First-principles data

formula	functional	remark	barrier height ΦBn [eV]	barrier height ΦBp [eV]
AlAs(001) contacted by MoB	r2SCAN with HSE06 band edges	this method failed its lab check	1.01	0.98
Pt3Si(10-1)/ZnSe(110) Schottky contact	r2SCAN+rVV10 with HSE06 band edges	this method failed a lab check: a barrier's change between two metals on one substrate	1.14	1.20